First-principles data

r2SCAN gives tetragonal Ra2HfO4 (#139) a density ρ of 9.33 g/cm3, an E_hull (compound itself excluded from the hull) of -14 meV/atom and a cohesive energy (E_coh) of 6.25 eV per atom.

r2SCAN gives RbFeO2 (I-42d) a density ρ of 4.29 g/cm3, an E_hull (compound itself excluded from the hull) of 5 meV/atom and a cohesive energy (E_coh) of 4.56 eV per atom.